When dinickel nitride in P4/mmm, #123 is calculated with r²SCAN+rVV10, the computed band gap is 0.00 eV.